DFT results

Compound & Space group & Functional & Result \\
\hline
Ba$_4$Po$_3$S & Pm$\bar{3}$m, No. 221 & r2SCAN & cell volume V (Z = 1) 349.2 Å³ \\
Ag$_2$BrI & P4/mmm, No. 123 & PBEsol+D3 & volume of the conventional unit cell 96.16 Å³; number of formula units Z 1; volume per atom 24.04 Å³ \\
PdHfO$_3$ & R$\bar{3}$, No. 148 & PBE & volume of the unit cell (hexagonal axes) 385.9 Å³; number of atoms in the cell 30; volume per atom 12.86 Å³ \\
body-centered cubic Ta & - & LDA & unit-cell volume 34.58 Å³; number of atoms in the cell 2 \\
Sb$_2$Te$_3$ & R$\bar{3}$c, No. 167 & r2SCAN & volume of the conventional unit cell (hexagonal axes) 1088 Å³; number of formula units Z 6 \\
delafossite CuAlO2 & R-3m & rigid-ion Morse (force field) & conventional cell volume (hexagonal axes) 118.1 Å³; number of formula units Z 3 \\
FeCoPt$_5$ & R3m, No. 160 & PBEsol & unit cell volume (hexagonal axes) 295.7 Å³; number of atoms in the cell 21 \\
X2-Y$_2$SiO$_5$ & C2/c, No. 15 & r2SCAN & unit cell volume (Z = 8) 858.6 Å³ \\
Cs$_2$LiTlBr$_5$ & Cmc2$_1$, No. 36 & r2SCAN+rVV10 & unit cell volume (Z = 4) 1302 Å³; volume per atom 36.16 Å³ \\
LuZnAsO & R$\bar{3}$m, No. 166 & r2SCAN+rVV10 & volume of the unit cell (hexagonal axes, 24 atoms) 397.9 Å³ \\
MgCd$_2$CuS$_4$ & P3m1, No. 156 & r2SCAN & unit cell volume (8 atoms) 181.0 Å³; volume per atom 22.62 Å³ \\
Li$_2$HgPb$_5$ & Cmcm, No. 63 & r2SCAN & unit-cell volume (Z = 4) 843.5 Å³ \\
Co$_2$FeGa & P4/mmm, No. 123 & r2SCAN & cell volume (4 atoms) 45.89 Å³ \\
Sn2STe & Pmc21 & optB88-vdW & unit cell volume (8 atoms) 246.7 Å³ \\
ZrW$_2$S$_5$Se & Cm, No. 8 & rev-vdW-DF2 & unit-cell volume 362.1 Å³; number of formula units Z 2; volume per atom 20.12 Å³ \\
TbLu3C2F2 & R3m & r2SCAN & volume of the unit cell (hexagonal axes, 24 atoms) 404.2 Å³ \\